Computed values

HSE06 + SOC predicts that AlAsP (P fraction 0.1875)/InGaP (In fraction 0.4375) on a (001) GaAs substrate has a conduction-band edge of the second layer above that of the first layer of 0.155 eV, a valence-band edge of the first layer above that of the second layer of -0.159 eV, a theoretical bandgap of the first layer of 1.959 eV and a theoretical bandgap of the second layer of 1.955 eV.

a dielectric-dependent hybrid + SOC predicts that CaZr0.75Sn0.25O3/SrHfO3 on a (001) CaZr0.75Sn0.25O3 substrate (remark: this method failed a lab check: barrier for electrons) has a conduction-band edge of the second layer above that of the first layer of -0.117 eV.

HSE06 + SOC gives InGaAs (In fraction 0.125)/InAlAs (In fraction 0.375) on a (001) GaAs substrate a conduction-band edge of the second layer above that of the first layer of 0.365 eV, a valence-band edge of the first layer above that of the second layer of 0.261 eV, a theoretical bandgap of the first layer of 1.09 eV and a theoretical bandgap of the second layer of 1.72 eV.

HSE06 + SOC gives GaAs/In0.0625Al0.9375As0.625P0.375 on a (001) GaAs substrate a conduction-band edge of the second layer above that of the first layer of 0.002 eV, a valence-band edge of the first layer above that of the second layer of 0.674 eV, a theoretical bandgap of the first layer of 1.304 eV and a theoretical bandgap of the second layer of 1.980 eV.

a dielectric-dependent hybrid + SOC gives BiInO3/LaSc0.5Lu0.5O3 on BiInO3(001) (remark: this method failed a lab check: barrier for electrons) a conduction-band edge of the second layer above that of the first layer of 2.281 eV.

HSE06 + SOC predicts that SiGe (Ge fraction 0.625)/Si0.34375Ge0.625Sn0.03125 on a (001) Si0.34375Ge0.625Sn0.03125 substrate has a conduction-band edge of the second layer above that of the first layer of 0.0806 eV, a valence-band edge of the first layer above that of the second layer of -0.0516 eV, a theoretical bandgap of the first layer of 0.850 eV and a theoretical bandgap of the second layer of 0.879 eV.

HSE06 + SOC gives Si/SiGe (Ge fraction 0.625) on a (001) Ge substrate a conduction-band edge of the second layer above that of the first layer of 0.556 eV, a valence-band edge of the first layer above that of the second layer of -0.305 eV, a theoretical bandgap of the first layer of 0.469 eV and a theoretical bandgap of the second layer of 0.719 eV.

HSE06 + SOC predicts that GaAs/In0.25Al0.75As0.125P0.875 on a (001) GaAs substrate has a conduction-band edge of the second layer above that of the first layer of -0.065 eV, a valence-band edge of the first layer above that of the second layer of 0.781 eV, a theoretical bandgap of the first layer of 1.304 eV and a theoretical bandgap of the second layer of 2.021 eV.

HSE06 + SOC predicts that In0.1875Al0.8125As0.6875P0.3125/GaAs on a (001) GaAs substrate has a conduction-band edge of the second layer above that of the first layer of -0.100 eV, a valence-band edge of the first layer above that of the second layer of -0.572 eV, a theoretical bandgap of the first layer of 1.976 eV and a theoretical bandgap of the second layer of 1.304 eV.

HSE06 + SOC predicts that In0.375Al0.625P/GaAs on GaAs(110) has a conduction-band edge of the second layer above that of the first layer of -0.091 eV, a valence-band edge of the first layer above that of the second layer of -0.796 eV, a theoretical bandgap of the first layer of 2.192 eV and a theoretical bandgap of the second layer of 1.304 eV.

HSE06 + SOC gives Ge/Zn0.25Mg0.75S0.75Se0.25 on GaAs(110) (remark: this method failed a lab check: barrier for electrons) a conduction-band edge of the second layer above that of the first layer of 0.307 eV.

HSE06 + SOC gives In0.6875Al0.3125As0.4375P0.5625/InGaP (In fraction 0.8125) on a (001) In0.8125Ga0.1875P substrate a conduction-band edge of the second layer above that of the first layer of -0.163 eV, a valence-band edge of the first layer above that of the second layer of 0.097 eV, a theoretical bandgap of the first layer of 1.593 eV and a theoretical bandgap of the second layer of 1.527 eV.